First-principles data

At the HSE06 level, tetragonal Sc5Rh4Cu (P4/mmm) shows a near-Fermi-level density of states (DOS, window half-width ≈ 0.2 eV) of 0.215 states/eV per atom.

At the r²SCAN+rVV10 with HSE06 band edges level, rhombohedral Bi(01-12) on orthorhombic BaSiN2(010) (remark: this method failed a lab check: a barrier's change between two metals on one substrate) shows an n-type Schottky barrier of 3.66 eV and a p-type Schottky barrier of 0.474 eV.